Calculated properties

monoclinic GeTaN3 [Cc, no. 9] was studied in r²SCAN, where its net magnetic moment μ equals 0.0 μB/atom.
Within r²SCAN+U, trigonal LiAgNpBr6 [P-31c, no. 163] is found to have a net magnetic moment μ of 0.3 μB/atom.
rhombohedral Cs3Y3PuS8 [R-3m, no. 166] was studied in r²SCAN+rVV10, where its net magnetic moment μ equals 0.3 μB/atom.
Within r²SCAN, V2SnC MAX phase is found to have a net magnetic moment μ of 0.0 μB/atom.
tetragonal HfRu2PdIn2 [P4/mmm, no. 123] was studied in r²SCAN, where its net magnetic moment μ equals 0.0 μB/atom.
tetragonal RhPt2Hg2Ga2 [I4/mmm, no. 139] was studied in GGA-PBEsol, where its net magnetic moment μ equals 0.0 μB/atom.
Within HISS, a (010) film of Pt5In (about 12 Å thick, with Ni for the outermost Pt) is found to have a net magnetic moment μ of 0.3 μB/atom.
Within AM05, Ni3NCl2I [Pm] is found to have a net magnetic moment μ of 0.1 μB/atom.
Within GGA-PBEsol, tetragonal Pu2Rh2In [P4/mbm, no. 127] (+3% shear strain between [110] and [001]) is found to have a net magnetic moment μ of 2.0 μB/atom.
AgCu4(AsO4)3 [C2/c] was studied in r²SCAN, where its net magnetic moment μ equals 0.0 μB/atom.
Within GGA-PBEsol, monoclinic LiCaMgAlS4 [Pc, no. 7] is found to have a net magnetic moment μ of 0.0 μB/atom.
Within rVV10, tetragonal LiGdF4 [I41/a, no. 88] is found to have a net magnetic moment μ of 1.2 μB/atom.